CB electrons in orthorhombic Al₅Sb₃Te₃ in Pmm2 was studied in r2SCAN + spin-orbit coupling, where its Seebeck coefficient S at T = 300 K and doping concentration 1e+18 cm⁻³ equals -498 uV/K, its Seebeck coefficient S at T = 300 K and doping concentration 1e+19 cm⁻³ equals -311 uV/K, its Seebeck coefficient S at T = 300 K and doping concentration 1e+20 cm⁻³ equals -152 uV/K and its Seebeck coefficient S at T = 300 K and doping concentration 1e+21 cm⁻³ equals -52 uV/K.

tetragonal Cr-Fe-Pd compound CrFe₂Pd₂ in I4/mmm (at a pressure of 1.5 GPa) was studied in DFT (r2SCAN) (remark: doubtful), where its wavenumber of the lowest-lying optical phonon at the Brillouin zone centre (negative if imaginary) equals 95.77 cm-1.